Computed values

With r²SCAN, we obtain for VTiS2 [No. 51] a relative change in magnetic moment per unit volumetric strain, (dM/M)/(dV/V) of 0.96 and a bulk modulus B of 91.3 GPa. Calculations on AlFeTi [No. 63] with r²SCAN yield a relative change in magnetic moment per unit volumetric strain, (dM/M)/(dV/V) of 2.18 and a bulk modulus B of 111 GPa. With r²SCAN, we obtain for CoNi3 [P4/nmm] a relative change in magnetic moment per unit volumetric strain, (dM/M)/(dV/V) of 0.57 and a bulk modulus B of 218 GPa. Calculations on Cr2SrAs2 [No. 139] with r²SCAN yield a relative change in magnetic moment per unit volumetric strain, (dM/M)/(dV/V) of 0.45 and a bulk modulus B of 57.5 GPa. With r²SCAN, we obtain for Al5MoTi6 [No. 65] a relative change in magnetic moment per unit volumetric strain, (dM/M)/(dV/V) of 9.14 and a bulk modulus B of 129 GPa. Calculations on CeAcSbO2 [I4mm] with r²SCAN yield a relative change in magnetic moment per unit volumetric strain, (dM/M)/(dV/V) of 2.58 and a bulk modulus B of 54.7 GPa. Calculations on MgY5La6 [No. 71] with r²SCAN yield a relative change in magnetic moment per unit volumetric strain, (dM/M)/(dV/V) of 1.24 and a bulk modulus B of 30.8 GPa. Calculations on Fe3Al (triiron aluminide) [No. 71] with r²SCAN yield a relative change in magnetic moment per unit volumetric strain, (dM/M)/(dV/V) of 0.63 and a bulk modulus B of 155 GPa. When Fe3Al (Fm-3m) is measured, the bulk modulus is 136 GPa (298 K, isothermal). With r²SCAN, we obtain for Co2Mg2Y7 [No. 44] a relative change in magnetic moment per unit volumetric strain, (dM/M)/(dV/V) of 1.65 and a bulk modulus B of 43.7 GPa. With r²SCAN, we obtain for RhCoY3 [No. 11] a relative change in magnetic moment per unit volumetric strain, (dM/M)/(dV/V) of 1.72 and a bulk modulus B of 65.0 GPa. Calculations on Sc7Fe2Te2 [Imm2] with r²SCAN yield a relative change in magnetic moment per unit volumetric strain, (dM/M)/(dV/V) of 1.29 and a bulk modulus B of 69.5 GPa. Calculations on Ag4RuLa5 [No. 123] with r²SCAN yield a relative change in magnetic moment per unit volumetric strain, (dM/M)/(dV/V) of 1.77 and a bulk modulus B of 59.0 GPa. Calculations on SnMn2CrN [No. 123] with r²SCAN yield a relative change in magnetic moment per unit volumetric strain, (dM/M)/(dV/V) of 0.81 and a bulk modulus B of 98.8 GPa. With r²SCAN+rVV10, we obtain for LaCa2N [No. 129] a relative change in magnetic moment per unit volumetric strain, (dM/M)/(dV/V) of 0.91 and a bulk modulus B of 36.0 GPa. With r²SCAN, we obtain for GaAuMn2 [No. 123] a relative change in magnetic moment per unit volumetric strain, (dM/M)/(dV/V) of 0.50 and a bulk modulus B of 106 GPa.